{"formula": "Ba3InSe4Br", "sg": "I4/mcm", "case": "V on In's site", "xc": "DD-RSH-CAM", "donor ionization energy (0/+1) [eV]": 3.03, "acceptor ionization energy (−1/0) [eV]": 2.34}
{"formula": "In6Y2La(10-10) surface", "sg": "P6/mmm, No. 191", "case": "14.7 Å thick layer", "xc": "DFT (PBEsol)", "electron work function [eV]": 4.13}
{"formula": "Cu2RhSr2", "sg": "Immm, No. 71", "xc": "r2SCAN meta-GGA", "volume per atom [A^3/atom]": 22.1}
{"formula": "Ag6YLa2", "sg": "P6/mmm, No. 191", "xc": "r2SCAN meta-GGA", "La-5d N(EF) per eV per La atom": 1.48, "La-4f N(EF) per eV per La atom": 0.17, "Y-4d N(EF) per eV per Y atom": 1.20, "Ag-4d N(EF) per eV per Ag atom": 0.044}